Computed values

| compound | space group | functional | remark | result |
|---|---|---|---|---|
| BaMoON2 | C2221 | r2SCAN + spin-orbit coupling | The undoped crystal's own electrons and holes change the coefficient by 10 μV/K or more up to 10¹⁸ per cm³ at 900 K, and the second set's often at heavier doping and lower temperature too. Those values hang on the gap, and on giving electrons and holes the same relaxation time. r2SCAN usually makes a gap too narrow. HSE06 gives these bands a gap of 1.85 eV | σ/τ (undoped, 600 K) 5.4e-05 ×10¹⁸ per Ω m s; σ/τ (undoped, 900 K) 0.0052 ×10¹⁸ per Ω m s |
| Ag3NbS4 | P-43m | r2SCAN + spin-orbit coupling | - | σ/τ (undoped, 900 K) 0.00016 ×10¹⁸ per Ω m s |
| KZn4P3 | R-3m | r2SCAN + spin-orbit coupling | The undoped crystal's own electrons and holes change the coefficient by 10 μV/K or more up to 10¹⁸ per cm³ at 600 K and up to 10¹⁹ at 900 K, and the second set's often at heavier doping and lower temperature too. Those values, of which some even have their sign reversed, hang on the gap, and on giving electrons and holes the same relaxation time. r2SCAN usually makes a gap too narrow. HSE06 gives these bands a gap of 1.17 eV | σ/τ (undoped, 600 K) 0.015 ×10¹⁸ per Ω m s; σ/τ (undoped, 900 K) 0.26 ×10¹⁸ per Ω m s |
| Ba3TiS5 | I4/mcm | r2SCAN + spin-orbit coupling | - | σ/τ (undoped, 900 K) 0.00024 ×10¹⁸ per Ω m s |
| ordered Ba0.5Sr1.5Si | Pmc21 | HSE06 + spin-orbit coupling | - | σ/τ (undoped, 300 K) 2.9e-05 ×10¹⁸ per Ω m s; σ/τ (undoped, 600 K) 0.017 ×10¹⁸ per Ω m s; σ/τ (undoped, 900 K) 0.19 ×10¹⁸ per Ω m s |
| Zn2GaO2N | Cmc21 | r2SCAN + spin-orbit coupling | - | undoped electrical conductivity over relaxation time along the a axis at 900 K 0.00056 ×10¹⁸ per Ω m s; intrinsic σ/τ along b at 900 K 0.00057 ×10¹⁸ per Ω m s; intrinsic c-axis conductivity per unit relaxation time (σc/τ) at T = 900 K 0.00058 ×10¹⁸ per Ω m s |
| In4CdP4S | R3m | r2SCAN + spin-orbit coupling | The undoped crystal's own electrons and holes change the coefficient by 10 μV/K or more up to 10¹⁸ per cm³ at 900 K, and the second set's often at heavier doping and lower temperature too. Those values hang on the gap, and on giving electrons and holes the same relaxation time. r2SCAN usually makes a gap too narrow. HSE06 gives these bands a gap of 1.28 eV | undoped electrical conductivity over relaxation time along the a axis at 600 K 0.00045 ×10¹⁸ per Ω m s; undoped electrical conductivity over relaxation time along the a axis at 900 K 0.016 ×10¹⁸ per Ω m s; intrinsic c-axis conductivity per unit relaxation time (σc/τ) at T = 600 K 0.00037 ×10¹⁸ per Ω m s; intrinsic c-axis conductivity per unit relaxation time (σc/τ) at T = 900 K 0.013 ×10¹⁸ per Ω m s |
| CoAuS2 | R-3m | HSE06 + spin-orbit coupling | - | undoped electrical conductivity over relaxation time along the a axis at 600 K 6.7e-05 ×10¹⁸ per Ω m s; undoped electrical conductivity over relaxation time along the a axis at 900 K 0.0065 ×10¹⁸ per Ω m s; intrinsic c-axis conductivity per unit relaxation time (σc/τ) at T = 600 K 9.9e-05 ×10¹⁸ per Ω m s; intrinsic c-axis conductivity per unit relaxation time (σc/τ) at T = 900 K 0.0090 ×10¹⁸ per Ω m s |
| Rb2SiAs2 | Ibam | r2SCAN + spin-orbit coupling | - | undoped electrical conductivity over relaxation time along the a axis at 900 K 0.00098 ×10¹⁸ per Ω m s; intrinsic σ/τ along b at 900 K 0.00058 ×10¹⁸ per Ω m s; intrinsic c-axis conductivity per unit relaxation time (σc/τ) at T = 900 K 0.0051 ×10¹⁸ per Ω m s |
| InBiSe2 | R3m | HSE06 + spin-orbit coupling | - | undoped electrical conductivity over relaxation time along the a axis at 300 K 0.059 ×10¹⁸ per Ω m s; undoped electrical conductivity over relaxation time along the a axis at 600 K 0.81 ×10¹⁸ per Ω m s; undoped electrical conductivity over relaxation time along the a axis at 900 K 2.7 ×10¹⁸ per Ω m s; intrinsic c-axis conductivity per unit relaxation time (σc/τ) at T = 300 K 0.030 ×10¹⁸ per Ω m s; intrinsic c-axis conductivity per unit relaxation time (σc/τ) at T = 600 K 0.49 ×10¹⁸ per Ω m s; intrinsic c-axis conductivity per unit relaxation time (σc/τ) at T = 900 K 2.0 ×10¹⁸ per Ω m s |
| SnPb3Te4 | P4/mmm | r2SCAN + spin-orbit coupling | The undoped crystal's own electrons and holes change the coefficient by 10 μV/K or more up to 10¹⁹ per cm³ at 300 K, up to 10¹⁹ at 600 K and up to 10²⁰ at 900 K, and the second set's often at heavier doping and lower temperature too. Those values, of which some even have their sign reversed, hang on the gap, and on giving electrons and holes the same relaxation time. r2SCAN usually makes a gap too narrow. HSE06 gives these bands a gap of 0.06 eV | σ/τ (undoped, 300 K) 1.3 ×10¹⁸ per Ω m s; σ/τ (undoped, 600 K) 3.6 ×10¹⁸ per Ω m s; σ/τ (undoped, 900 K) 7.5 ×10¹⁸ per Ω m s |
| HgCu2GeTe2Se2 | C2 | r2SCAN + spin-orbit coupling | The undoped crystal's own electrons and holes change the coefficient by 10 μV/K or more up to 10¹⁹ per cm³ at 300 K, up to 10²⁰ at 600 K and up to 10²⁰ at 900 K, and the second set's often at heavier doping and lower temperature too. Those values, of which some even have their sign reversed, hang on the overlap, and on giving electrons and holes the same relaxation time. r2SCAN can close a real gap. HSE06 gives these bands a gap of 0.34 eV | σ/τ (undoped, 300 K) 1.6 ×10¹⁸ per Ω m s; σ/τ (undoped, 600 K) 3.9 ×10¹⁸ per Ω m s; σ/τ (undoped, 900 K) 7.2 ×10¹⁸ per Ω m s |